Simulation summary

Zn2Au4CuSr (space group R-3m, #166) by DFT (r2SCAN) -> shear modulus 23.2 GPa, Young's modulus 63.7 GPa, Poisson's ratio σ 0.37, mass density 11.6 g/cm³, bulk modulus 79.6 GPa, A^U 2.6
BaBi6O20P4 (space group P-1, #2) by DFT (r2SCAN) -> theoretical min. direct gap 4.21 eV, theoretical E_g^SOC 3.56 eV